DFT results

Formula; Symmetry; Method; Result
monoclinic Ag2CdSiTe3S; Cm; r²SCAN; "powder SHG coefficient 79.3 pm/V; largest second-harmonic generation d coefficient for all-parallel polarisations 140 pm/V; Miller's ratio 0.195 pm/V"
tetragonal AgCu2NbSe4; P-42m; r²SCAN; "powder SHG coefficient 6.73 pm/V; largest second-harmonic generation d coefficient for all-parallel polarisations 9.19 pm/V; Miller's ratio 0.039 pm/V"
hexagonal SiO2 (silicon(IV) oxide); P6322; r²SCAN; "powder SHG coefficient 0.00 pm/V; largest second-harmonic generation d coefficient for all-parallel polarisations 0.00 pm/V"
RbMgAsO4·6H2O; Pmn21; r²SCAN; "powder SHG coefficient 0.45 pm/V; largest second-harmonic generation d coefficient for all-parallel polarisations 0.71 pm/V; Miller's ratio 0.192 pm/V"
Mg2SnO4; P4122; r²SCAN; "powder SHG coefficient 0.00 pm/V; largest second-harmonic generation d coefficient for all-parallel polarisations 0.00 pm/V"
tetragonal YIn(AsO4)2; I-4m2; r²SCAN; "powder SHG coefficient 0.19 pm/V; largest second-harmonic generation d coefficient for all-parallel polarisations 0.26 pm/V; Miller's ratio 0.012 pm/V"
rhombohedral BiZn2ScO6; R3; r²SCAN; "powder SHG coefficient 8.74 pm/V; largest second-harmonic generation d coefficient for all-parallel polarisations 12.1 pm/V; Miller's ratio 0.133 pm/V"
orthorhombic Y3VO7; C2221; r²SCAN; "powder SHG coefficient 0.78 pm/V; largest second-harmonic generation d coefficient for all-parallel polarisations 1.07 pm/V; Miller's ratio 0.010 pm/V"
tetragonal MgIn2Te4 (magnesium indium telluride); P-42m; r²SCAN; "powder SHG coefficient 58.9 pm/V; largest second-harmonic generation d coefficient for all-parallel polarisations 80.5 pm/V; Miller's ratio 0.198 pm/V"
orthorhombic GaAlO3; Pna21; r²SCAN; "powder SHG coefficient 0.28 pm/V; largest second-harmonic generation d coefficient for all-parallel polarisations 0.57 pm/V; Miller's ratio 0.020 pm/V"
rhombohedral CaY2ZrO6; R3; r²SCAN; "powder SHG coefficient 0.75 pm/V; largest second-harmonic generation d coefficient for all-parallel polarisations 1.11 pm/V; Miller's ratio 0.032 pm/V"
rhombohedral CaY2HfO6; R3; r²SCAN; "powder SHG coefficient 0.66 pm/V; largest second-harmonic generation d coefficient for all-parallel polarisations 1.00 pm/V; Miller's ratio 0.030 pm/V"
monoclinic NH4BeF3 (ammonium trifluoroberyllate); P21/c; r2SCAN+rVV10; "powder SHG coefficient 0.00 pm/V; largest second-harmonic generation d coefficient for all-parallel polarisations 0.00 pm/V"
BaSi2O2N2; Cmc21; r²SCAN; "powder SHG coefficient 1.06 pm/V; largest second-harmonic generation d coefficient for all-parallel polarisations 1.65 pm/V; Miller's ratio 0.061 pm/V"
tetragonal MgHg2CdS4; I-42m; r²SCAN; "powder SHG coefficient 22.9 pm/V; largest second-harmonic generation d coefficient for all-parallel polarisations 31.3 pm/V; Miller's ratio 0.160 pm/V"
hexagonal La3AuSnS7; P63; r²SCAN; "powder SHG coefficient 7.77 pm/V; largest second-harmonic generation d coefficient for all-parallel polarisations 9.06 pm/V; Miller's ratio 0.035 pm/V"
AgAlGeSe4; I-4; r²SCAN; "powder SHG coefficient 33.1 pm/V; largest second-harmonic generation d coefficient for all-parallel polarisations 45.2 pm/V; Miller's ratio 0.188 pm/V"
monoclinic Cu2SiS3; -; r²SCAN; "powder SHG coefficient 22.5 pm/V; largest second-harmonic generation d coefficient for all-parallel polarisations 35.4 pm/V; Miller's ratio 0.069 pm/V"
SrCaZnAs2; Cmc21; r²SCAN; "powder SHG coefficient 8.42 pm/V; largest second-harmonic generation d coefficient for all-parallel polarisations 15.5 pm/V; Miller's ratio 0.016 pm/V"
tetragonal Mg2AuInS4; I-42m; r²SCAN; "powder SHG coefficient 0.97 pm/V; largest second-harmonic generation d coefficient for all-parallel polarisations 1.32 pm/V; Miller's ratio 0.010 pm/V"
triclinic In4Sn3O12; P1; r²SCAN; "powder SHG coefficient 0.37 pm/V; largest second-harmonic generation d coefficient for all-parallel polarisations 0.73 pm/V; Miller's ratio 0.009 pm/V"
tetragonal Ca4AsNSe; I4mm; r²SCAN; "powder SHG coefficient 3.14 pm/V; largest second-harmonic generation d coefficient for all-parallel polarisations 3.67 pm/V; Miller's ratio 0.019 pm/V"
Ta3O6N; Cm; r²SCAN; "powder SHG coefficient 1.99 pm/V; largest second-harmonic generation d coefficient for all-parallel polarisations 3.92 pm/V; Miller's ratio 0.027 pm/V"
AgGaGeS4; I-4; r²SCAN; "powder SHG coefficient 17.9 pm/V; largest second-harmonic generation d coefficient for all-parallel polarisations 24.5 pm/V; Miller's ratio 0.167 pm/V"
orthorhombic SrAg2GeS4; I222; r²SCAN; "powder SHG coefficient 5.37 pm/V; largest second-harmonic generation d coefficient for all-parallel polarisations 7.33 pm/V; Miller's ratio 0.041 pm/V"